{"compound": "MgFeF4", "space_group": "#65", "method": "r²SCAN+U", "enthalpy of formation [eV/atom]": -3.18}
{"compound": "Sc4AuCBi", "space_group": "Cmcm", "method": "r2SCAN meta-GGA", "zz component of the C electric-field-gradient tensor in its principal axis system [×10²¹ V/m²]": 0.53, "EFG asymmetry parameter η at the C site": 0.51, "zz component of the Bi electric-field-gradient tensor in its principal axis system [×10²¹ V/m²]": -16.9, "EFG asymmetry parameter η at the Bi site": 0.02, "absolute value of eQV_zz/h at the bismuth nucleus [MHz]": 173, "position of the highest-frequency peak in the bismuth NQR spectrum [MHz]": 28.8}
{"compound": "MnZrSe3", "space_group": "#11", "method": "r²SCAN+rVV10 shifted to the HSE06 gap", "index of refraction at 34° to the a-axis for a wavelength of 589 nm": 3.22, "refractive index n along [010] at λ = 589 nm": 4.42, "principal refractive index at 589 nm (axis inclined 45° to c)": 4.64}
{"compound": "Lu2Ni3Si5", "space_group": "Ibam", "method": "r2SCAN meta-GGA", "incompressibility [GPa]": 149}
{"compound": "CH6MnN10", "space_group": "P21/c", "method": "r²SCAN+rVV10 shifted to the HSE06 gap", "optical absorption edge at 1 μm⁻¹ (direct transitions only) [eV]": 4.11, "calculated absorption onset relative to the band gap [eV]": 0.12, "optical absorption edge at 10 μm⁻¹ (direct transitions only) [eV]": 4.26, "optical absorption coefficient for vertical transitions at a wavelength of 589 nm [per μm]": 0.00, "ideal solar cell efficiency η (thickness L = 0.5 μm, direct absorption) [%]": 0.0}
{"compound": "rutile WO2", "space_group": "P42/mnm", "method": "HSE06 hybrid DFT", "density of states within about 0.4 eV of the Fermi energy [states/eV per atom]": 0.183}
{"compound": "VMnRuZn", "space_group": "F-43m", "method": "r2SCAN meta-GGA", "plasma frequency [eV]": 3.81, "square root of the mean-square Fermi velocity [×10⁵ m/s]": 3.10, "bulk resistivity × electron mean free path [×10⁻¹⁶ Ω m²]": 12.1, "transport spin polarization [%]": -36}
{"compound": "Y3Pd2Ga4", "space_group": "#12", "method": "r2SCAN meta-GGA", "C44 [GPa]": 53.7, "C55 [GPa]": 53.7, "C66 [GPa]": 47.7, "C15 [GPa]": -14.7, "C25 [GPa]": -12.1, "C35 [GPa]": -12.8}
{"compound": "LaOSe", "space_group": "Cmce", "method": "r2SCAN meta-GGA", "average atomic basin volume of lanthanum from Bader analysis [Å³]": 19.8, "average atomic basin volume of oxygen from Bader analysis [Å³]": 15.4, "average atomic basin volume of selenium from Bader analysis [Å³]": 27.8}
{"compound": "CrOSe", "space_group": "#12", "method": "r2SCAN meta-GGA", "lattice vibrational free energy at 50 K [meV/atom]": 52, "lattice vibrational free energy at 100 K [meV/atom]": 50, "lattice vibrational free energy at 200 K [meV/atom]": 39, "lattice vibrational free energy at 298 K [meV/atom]": 19, "lattice vibrational free energy at 600 K [meV/atom]": -81, "lattice vibrational free energy at 1000 K [meV/atom]": -270}
{"compound": "CuMg2AlS4", "space_group": "I-42m", "system": "temperature: 300, mass of: Cu, mass: 24.3", "method": "Boltzmann equation in r²SCAN, with Cu's mass set to 24.3", "relative coherence contribution to the lattice thermal conductivity at 300 K (BTE, r2SCAN, one element's mass changed) [%]": 2.22, "Γ_4ph/Γ_total of heat-carrying phonons at 300 K (r2SCAN, BTE, mass of one element changed) [%]": 11.7, "κ-weighted median phonon MFP at 300 K with mass substitution on one element (Boltzmann transport, r2SCAN meta-GGA) [nm]": 83.3, "κ_ph,a (300 K, r2SCAN BTE, modified mass for one atomic species) [W/mK]": 10.57, "κ_l,b (300 K, BTE, r2SCAN, mass substitution on one element) [W/mK]": 10.57, "r²SCAN Boltzmann transport lattice thermal conductivity κ_lat along c at 300 K with an artificial mass for one element [W/mK]": 10.58}
{"compound": "VCu3P2", "space_group": "P21", "method": "r2SCAN meta-GGA", "remark": "the magnetic order is undecided", "magnetization M [μB/atom]": 0.05}
{"compound": "Cu2ScInO4", "space_group": "#164", "system": "p-type carriers", "method": "HSE06 with spin–orbit coupling", "peak τ-scaled power factor σS²/τ at 300 K [×10¹⁰ W/(m K² s)]": 37, "peak τ-scaled power factor σS²/τ at 600 K [×10¹⁰ W/(m K² s)]": 69, "peak τ-scaled power factor σS²/τ at 900 K [×10¹⁰ W/(m K² s)]": 91}
{"compound": "AlTi4Se8", "space_group": "F-43m", "method": "r2SCAN meta-GGA", "density [g/cm^3]": 4.89}
{"compound": "Nb2S", "space_group": "P4/nmm", "method": "r²SCAN+D3(BJ)", "density of states within about 0.2 eV of the Fermi energy [states/eV per atom]": 0.613}
{"compound": "KB4P5", "space_group": "P2221", "method": "r2SCAN meta-GGA", "enthalpy of formation [eV/atom]": -0.42}